Simulation summary

Formula	Symmetry	Case	Method	Remark	Result	expt.
scheelite-type HfSiO4	I41/a	-	r²SCAN	-	computed minimum vertical gap between the valence and conduction bands 5.58 eV; computed band-gap energy (incl. SOC) 5.45 eV	HfSiO4 (amorphous): band gap = 6.0 eV
Ge3Te2Se	P3m1	at 600 K	r2SCAN+rVV10	-	phonon frequency at 50% of cumulative κ$_{lat}$ (grain size 100 nm) 53 cm-1; phonon frequency at 90% of cumulative κ$_{lat}$ (grain size 100 nm) 123 cm-1	-
monoclinic Sr$_3$MoN$_4$	C2/c, #15	-	r²SCAN	-	minimum Mo–N interatomic distance 1.85 Å; minimum Sr–N interatomic distance 2.48 Å	-
WSi$_2$N$_4$/GaSe van der Waals heterostructure	-	-	r2SCAN+rVV10	-	binding energy E$_b$ 16.10 meV Å⁻²; interlayer distance d 3.427 Å; interface dipole barrier -0.109 eV	-
tetragonal Mn$_3$Co$_4$Sn	P4/mmm, #123	-	r²SCAN	-	density of electronic states g(E) within roughly 0.2 eV on either side of the Fermi level 0.777 states/eV per atom; maximum spin magnetic moment on a single atom 3.295 μB	-
chalcopyrite ZnGeAs2	I-42d	Tm on Zn's site	HSE	further charges may be stable; 4f levels left out	(+/0) defect level above the top of the valence band 1.03 eV; (+/0) defect level below the bottom of the conduction band 0.00 eV	-
SrCaGaSn	Amm2	-	r²SCAN	-	average Bader charge of Sr 1.33 e; average Bader charge of Ca 1.37 e; average Bader charge of Ga -1.17 e; average Bader charge of Sn -1.52 e	-
tetragonal BaZn$_2$N$_2$	I4$_1$/amd, #141	temperature: 600, bands: hse06, carriers: holes, doping: 19	AMSET without the carriers' screening of phonons (r2SCAN's bands fitted to HSE06's, with spin-orbit coupling)	-	Seebeck coefficient calculated with AMSET at 600 K and a hole concentration of 10¹⁹ cm⁻³ 414 uV/K; (S²σ)_max for hole doping (AMSET, T = 600 K) 7.1 μW/(cm K²); doping-optimised p-type AMSET power factor along the most favourable axis at 600 K 10.6 μW/(cm K²); thermoelectric power factor (PF) anisotropy ratio, best/worst axis, with hole doping optimized for the best axis (AMSET, T = 600 K) 85.3; peak p-type ZT at 600 K with an assumed lattice thermal conductivity 0.26	-
hexagonal ErAgSi	P$\bar{6}$2m, #189	electron transport	HSE	-	highest power factor normalised by the relaxation time at room temperature 2.3 ×10¹⁰ W/(m K² s); highest power factor normalised by the relaxation time at 600 K 6.2 ×10¹⁰ W/(m K² s); highest power factor normalised by the relaxation time at 900 K 9.9 ×10¹⁰ W/(m K² s)	-
ScAlPAs	R3m	-	r2SCAN+D3(BJ)-ATM	-	ε$_s$ 11.3	-
cubic Cu(100) contact on monoclinic NdPO$_4$(010)	-	-	r2SCAN+rVV10 with HSE06 band edges	this method failed a lab check: a barrier's change between two metals on one substrate; 4f levels left out	n-type barrier height 3.24 eV; p-type barrier height 4.27 eV	-
Im-3m Li(110) on P-6m2 TaN(10-10)	-	-	r2SCAN+rVV10	-	W$_{sep}$ 2.05 J m⁻²; shortest film–substrate distance 2.17 Å; contact potential V$_c$ -2.20 eV	-
tetragonal Ti$_2$Pd$_2$Au$_2$InAl	P$\bar{4}$m2, #115	-	r²SCAN	-	density of states at the Fermi energy 0.52 per eV per atom	-
cubic Mg$_2$Ge(111)/hexagonal Si$_3$N$_4$(0001) heterojunction	-	-	r2SCAN+rVV10 with HSE06 band edges	-	valence band lineup (Mg$_2$Ge measured from Si$_3$N$_4$) 1.82 eV; conduction band lineup (Mg$_2$Ge measured from Si$_3$N$_4$) -3.55 eV	-
Ba2Pt5Au12	R-3m	-	r²SCAN	-	spectral reflectance R(λ) at 450 nm 51 %; spectral reflectance R(λ) at 550 nm 50 %; spectral reflectance R(λ) at 633 nm 55 %; spectral reflectance R(λ) at 650 nm 55 %	-
rhombohedral LaAlO$_3$(10$\bar{1}$4)/cubic GaP(110) heterojunction	-	-	r2SCAN+rVV10 with HSE06 band edges	-	valence band lineup (LaAlO$_3$ measured from GaP) -3.46 eV; conduction band lineup (LaAlO$_3$ measured from GaP) -0.43 eV	-